DFT results

PBEsol predicts that Y2ScInN4 [I-4m2] has a median ħω of optical transitions of 4.281 eV.
PBEsol gives Zr2N2Te [Immm] (+3% biaxial strain in the (001) plane) a median ħω of optical transitions of 3.477 eV, an E_strain of 24.48 meV per atom and an average of the two in-plane principal stresses (tension taken as positive) of 6.713 GPa.
PBEsol gives GeTiO3 [P4mm] (on the lattice of GeZrO3) a median ħω of optical transitions of 5.729 eV.
HSE06+BSE gives 2H-tungsten ditelluride (+1.5% uniaxial strain along [11-20]) a median ħω of optical transitions of 3.250 eV.
PBEsol predicts that Cd5Hg3S8 [P3m1] (P3m1 order with 25% unlike pairs) has a median ħω of optical transitions of 4.240 eV.
r²SCAN predicts that stillwellite-type strontium borophosphate has a median ħω of optical transitions of 13.95 eV.
LAK gives anatase (titanium dioxide) a median ħω of optical transitions of 5.963 eV.
revTPSS gives cubic silver phosphate (+2.25% biaxial strain in the (001) plane) a median ħω of optical transitions of 6.401 eV.
PBEsol gives Mg2CdO3 [P2/m] a median ħω of optical transitions of 8.175 eV.